InAl3Sb4 (space group P-43m) (at 2 GPa) was studied in r2SCAN meta-GGA, where its lowest optical phonon at the zone centre (negative if imaginary) equals 49.95 cm⁻¹, its mean lattice thermal conductivity at 300 K equals 21.28 W/(m K) and its mean lattice thermal conductivity at 300 K with a single isotope of each element equals 21.51 W/(m K).
Ga2BN3 (space group Imm2) was studied in DFT (PBEsol), where its lowest optical phonon at the zone centre (negative if imaginary) equals 177.3 cm⁻¹.
Within r2SCAN meta-GGA, Cs2TiBr5I (space group I4mm) (+1% biaxial strain in the (110) plane, other dimensions held) is found to have a lowest optical phonon at the zone centre (negative if imaginary) of 27.34 cm⁻¹, a mean electronic relative permittivity of 3.644 and a long-wavelength refractive index (mean over directions) of 1.909.
WCu3Al4 (space group Cmmm) was studied in DFT (PBEsol), where its lowest optical phonon at the zone centre (negative if imaginary) equals 93.95 cm⁻¹.
Zr3InC (space group Pm-3m) was studied in HSE06 hybrid DFT, where its lowest optical phonon at the zone centre (negative if imaginary) equals 133.3 cm⁻¹.
ZrPd (space group P4/nmm) (on the lattice of TaPd) was studied in HSE06 hybrid DFT, where its lowest optical phonon at the zone centre (negative if imaginary) equals 143.4 cm⁻¹.
TiSnS4 (space group P2_1/c) was studied in PET-OMAD-S (machine-learned potential), where its lowest optical phonon at the zone centre (negative if imaginary) equals 57.64 cm⁻¹.
Within HSE06 hybrid DFT, LaBiCu2O2Te2 (space group P4mm) (on the lattice of LaYCu2O2Te2) is found to have a lowest optical phonon at the zone centre (negative if imaginary) of 26.76 cm⁻¹.
Within HSE06 hybrid DFT, NiAs-type BaO (space group P6_3/mmc) is found to have a lowest optical phonon at the zone centre (negative if imaginary) of 77.00 cm⁻¹.
Na2LiTaS4 (space group P-42m) (+2% uniaxial strain along [100], other dimensions held) was studied in DFT (PBEsol), where its lowest optical phonon at the zone centre (negative if imaginary) equals 45.32 cm⁻¹.
Within HSE06 hybrid DFT, Cr3Si-type Nb3Rh (+0.5% uniaxial strain along [110]) is found to have a lowest optical phonon at the zone centre (negative if imaginary) of 111.0 cm⁻¹.
CsCo2P2 (space group I4/mmm) (-0.8% uniaxial strain along [001]) was studied in PET-OMat-S (machine-learned potential), where its lowest optical phonon at the zone centre (negative if imaginary) equals 68.68 cm⁻¹.
HgP2 (space group P-3m1) was studied in r2SCAN+rVV10, where its lowest optical phonon at the zone centre (negative if imaginary) equals 16.15 cm⁻¹.
Li4AgI5 (space group R3m) was studied in DFT (PBEsol), where its lowest optical phonon at the zone centre (negative if imaginary) equals 15.50 cm⁻¹, its mean electronic relative permittivity equals 3.656, its long-wavelength refractive index (mean over directions) equals 1.912 and its birefringence (extraordinary less ordinary index) equals -0.027.
Within GFN1-xTB (tight binding), paraguanajuatite (Bi2Se3) (-4.5% uniaxial strain along [0001], other dimensions held) is found to have a lowest optical phonon at the zone centre (negative if imaginary) of 50.28 cm⁻¹.
Within MACE-MPA-0 (machine-learned potential), Ti2TaNi (space group P4/mmm) (remark: doubtful: it relaxed to a cell whose proportions differ from the given one's by over 8%) is found to have a lowest optical phonon at the zone centre (negative if imaginary) of 124.3 cm⁻¹.
C8O4Te2 (space group Pnnm) (+3% biaxial strain in the (001) plane) was studied in HSE06+D3, where its lowest optical phonon at the zone centre (negative if imaginary) equals 25.44 cm⁻¹.
MgZn2Ge3 (space group Cmmm) was studied in r2SCAN meta-GGA, where its lowest optical phonon at the zone centre (negative if imaginary) equals 13.54 cm⁻¹.
Within PET-OMat-S (machine-learned potential), KTaO3 (space group Pm-3m) (+2.4% shear strain between [001] and [110]) is found to have a lowest optical phonon at the zone centre (negative if imaginary) of -46.18 cm⁻¹.
Within SG4, Hg2SeTe (space group R3m) (+4.5% biaxial strain in the (11-20) plane) is found to have a lowest optical phonon at the zone centre (negative if imaginary) of 19.92 cm⁻¹.
TaMoVCrC2 (space group P4mm) (-2% uniaxial strain along [110]) was studied in PET-OMat-S (machine-learned potential), where its lowest optical phonon at the zone centre (negative if imaginary) equals 133.6 cm⁻¹.
Within MACE-MPA-0 (machine-learned potential), Ba2Ca2As2O (space group I4/mmm) is found to have a lowest optical phonon at the zone centre (negative if imaginary) of 62.58 cm⁻¹.
HgZnSeS (space group Cc) was studied in MACE-MPA-0 (machine-learned potential), where its lowest optical phonon at the zone centre (negative if imaginary) equals 34.91 cm⁻¹.
HfNiP (space group P-6m2) (-1.2% biaxial strain in the (0001) plane) was studied in DFT (PBEsol), where its lowest optical phonon at the zone centre (negative if imaginary) equals 137.8 cm⁻¹.
Within EAM (force field), PtAgCu2 (space group Fm-3m) is found to have a lowest optical phonon at the zone centre (negative if imaginary) of 128.6 cm⁻¹.
Ta2Ag (space group I4/mmm) was studied in DFT (PBEsol), where its lowest optical phonon at the zone centre (negative if imaginary) equals 88.08 cm⁻¹.
AgCu (space group P6_3/mmc) (on the lattice of SnCu) was studied in PET-OMat-S (machine-learned potential), where its lowest optical phonon at the zone centre (negative if imaginary) equals 53.78 cm⁻¹.
Rb2AuF (space group Cmcm) was studied in PET-MAD-S 1.6 (machine-learned potential), where its lowest optical phonon at the zone centre (negative if imaginary) equals -62.55 cm⁻¹.
SO2 (space group P2_12_12_1) (at 2 GPa) was studied in rVV10, where its lowest optical phonon at the zone centre (negative if imaginary) equals 73.41 cm⁻¹.
L21 Co2MnGa was studied in HSE06 hybrid DFT (remark: doubtful), where its lowest optical phonon at the zone centre (negative if imaginary) equals 180.0 cm⁻¹.
Cd3HgTe4 (space group R3m) (at 1 GPa) was studied in PET-MAD-S 1.6 (machine-learned potential), where its lowest optical phonon at the zone centre (negative if imaginary) equals 14.76 cm⁻¹.
Within r2SCAN meta-GGA, GeSe2O6 (space group P2_1/c) (-0.5% biaxial strain in the (100) plane) is found to have a lowest optical phonon at the zone centre (negative if imaginary) of 79.70 cm⁻¹, a mean electronic relative permittivity of 3.350 and a long-wavelength refractive index (mean over directions) of 1.830.